Compound  Method  Total magnetic moment per atom [μB per atom]
A15 Nb3Au  BLYP  0.00